Calculated properties

1. Ca₂Cu₂Zn [Immm]: MACE-MPA-0 (machine-learned potential) cell volume 211.5 Å³, number of formula units Z 2
2. As₂Ga₄NP [I4̄2m]: DFT (PBEsol) cell volume 298.3 Å³, number of formula units Z 2, volume per atom 18.65 Å³
3. CdLa₂Ni₂ [Cmmm]: r2SCAN meta-GGA cell volume (Z = 2) 230.2 Å³
4. Br₃H [P2₁/m]: PET-MAD-S 1.6+D3(BJ) (machine-learned potential) cell volume 227.1 Å³, number of atoms in the cell 8